Q: What does DFT-PBEsol give for tetragonal Cu$_2$ZnPbS$_4$ (I$\bar{4}$2m, tetragonal)?
A: The conventional cell volume (Z = 2) is 322.7 Å³.

Task: estimate the DFT (r2SCAN) result for hexagonal Mo$_3$Al$_6$Si$_4$ (P6$_3$/mmc, hexagonal).
Answer: unit cell volume (Z = 2) 402.2 Å³ and volume per atom 15.47 Å³